First-principles data

CaPtSi2 (Cmcm) | r²SCAN | energy above the convex hull: 29 meV per atom | cohesive energy of the solid: 5.11 eV per atom | electronic DOS g(EF): 0.29 per eV per atom | bare linear specific-heat coefficient γb: 2.76 mJ/(mol K²) | volumetric mass density: 6.67 g cm⁻³ | energy of formation including the spin-orbit interaction: -0.834 eV per atom